DFT results

Pt$_3$Ba$_2$ [Cmce] by DFT (r2SCAN) -> wavelength (dip in reflectance) 620 nm, reflectance (dip in reflectance) 42 %
In8IrO8 [Fm-3m] by DFT (r2SCAN) -> wavelength (dip in reflectance) 630 nm, reflectance (dip in reflectance) 15 %
Y$_2$SeBr$_2$ [R-3m] by r2SCAN+rVV10 -> wavelength (dip in reflectance) 560 nm, reflectance (dip in reflectance) 32 %